According to PBEsol+DMFT at 600 K with a fixed double counting, Zr2Fe (space group No. 140) (double counting: fixed, bands: pbesol, kelvin: 600) has a percentage of magnetic-ion-derived states at the poorer edge of the DMFT gap Eg, reported as 0 if Eg is zero or set by a wide band of 0.00 %.
At the DFT-r2SCAN level, Li2ThBr2I4 (space group No. 12) shows a theoretical density of 4.006 g/cc, an average nearest-neighbor distance of 2.736 Å, a unit-cell parameter a of 13.54 Å, a b lattice parameter of 8.331 Å, a lattice parameter c of 7.197 Å and a conventional unit cell angle β of 111.2 °.
According to r²SCAN+rVV10, KPbIrH6 (space group No. 216) has a V/N of 12.4 Å³/atom.
According to r²SCAN+rVV10 shifted to the HSE06 gap, HfBr2Cl6 (space group No. 15) has a refractive index at 589 nm nearly normal to the bc plane of 1.76, an index of refraction along b at a wavelength of 589 nm of 2.11 and a refractive index n for 589 nm light polarised at 3° to the c axis of 2.19.
According to r²SCAN shifted to the HSE06 gap, Rb3PdF6 (space group P21/c) has a direct absorption edge (α = 1 μm⁻¹) of 3.10 eV, a calculated absorption onset relative to the band gap of 0.11 eV, a direct absorption edge (α = 10 μm⁻¹) of 3.51 eV, a direct contribution to the absorption coefficient at 589 nm of 0.00 per μm and an ideal PCE at 0.5 μm absorber thickness (direct transitions only) of 1.1 %.
According to r²SCAN+U, Ba2V3O9 (space group No. 4) has a n(Ba 5p) per atom summed over filled states of 5.9, a normalized first moment of the occupied Ba 5p projected density of states about the VBM of -10.94 eV, a n(V 3d) per atom summed over filled states of 2.9, a normalized first moment of the occupied V 3d projected density of states about the VBM of -3.82 eV, a n(O 2p) per atom summed over filled states of 4.9 and a normalized first moment of the occupied O 2p projected density of states about the VBM of -3.01 eV.
According to DFT-r2SCAN, Sr3ZnON2 (space group No. 123) (at 600 K) has a 50% quantile of the κL-weighted phonon frequency distribution for a 100 nm grain size of 88 cm⁻¹ and a 90% quantile of the κL-weighted phonon frequency distribution for a 100 nm grain size of 273 cm⁻¹.
According to DFT-r2SCAN, CuAu14Sb (space group No. 38) has a n(Sb 5p) per atom summed over filled states of 3.5 and a centre of gravity of the occupied Sb 5p states with respect to the Fermi energy of -4.54 eV.
At the DFT-r2SCAN level, Sr2ErBiO6 (space group No. 14) shows an n-type DOS effective mass of 0.67 mₑ, an effective conduction band density of states (300 K) of 1.4e+19 cm⁻³ and a gap to the next-higher conduction band of 0.00 eV.
According to r²SCAN+rVV10, Rb2Tm2ZrS6 (space group C2/m) has a formation energy per atom of -2.10 eV/atom.
According to DFT-r2SCAN, HfMn2Al10 (space group No. 63) has an absolute local spin moment on Mn including SOC of 2.08 Bohr magnetons.
According to PBEsol+SOC, Sc2PtAuGe2 (space group P3m1) has a phonon energy at 50% accumulation of the 77 K electrical resistivity of 9.5 meV.